{"formula": "B3La2V2", "sg": "C2/m", "xc": "vdW-DF", "remark": "doubtful: it includes the strain energy of another functional's geometry", "formation enthalpy [eV per atom]": -0.12}
{"formula": "P2ScTa", "sg": "P4/mmm", "xc": "r²SCAN+SOC", "formation enthalpy [eV per atom]": -1.11}
{"formula": "C3ScW2Y", "sg": "Cm", "xc": "r²SCAN", "formation enthalpy [eV per atom]": -0.44}
{"formula": "In9Ni4Sc11", "sg": "Cmmm", "xc": "r²SCAN", "formation enthalpy [eV per atom]": -0.59}
{"formula": "GaInSe3", "sg": "Cc", "xc": "r²SCAN+rVV10", "formation enthalpy [eV per atom]": -0.68}
{"formula": "KAgTcCl6", "sg": "P-31c", "xc": "r²SCAN+rVV10", "formation enthalpy [eV per atom]": -1.26}
{"formula": "SrLaF5", "sg": "C2/c", "xc": "HSE", "formation enthalpy [eV per atom]": -4.21}
{"formula": "CaYMgAg", "sg": "P4mm", "xc": "r²SCAN", "formation enthalpy [eV per atom]": -0.19}
{"formula": "AlMn4Zr", "sg": "F-43m", "xc": "r²SCAN", "formation enthalpy [eV per atom]": -0.13}
{"formula": "β-triniobium octabromide", "xc": "r²SCAN+D4", "formation enthalpy [eV per atom]": -1.13}
{"formula": "O10Sn3Ti2", "sg": "P-421m", "xc": "r²SCAN", "formation enthalpy [eV per atom]": -2.43}
{"formula": "Y2Sc2Te3Se2S2", "sg": "P2/m", "xc": "r²SCAN", "formation enthalpy [eV per atom]": -1.75}
{"formula": "InPt", "sg": "P6/mmm", "xc": "r²SCAN", "formation enthalpy [eV per atom]": -0.61}
{"formula": "SrPtP", "sg": "P213", "xc": "r²SCAN", "formation enthalpy [eV per atom]": -1.26}
{"formula": "C12H11N5O6S", "sg": "P-1", "xc": "r²SCAN+rVV10", "formation enthalpy [eV per atom]": -0.25}
{"formula": "AlCa2Ga3Zn4", "sg": "C222", "xc": "GGA-PBEsol", "formation enthalpy [eV per atom]": -0.33}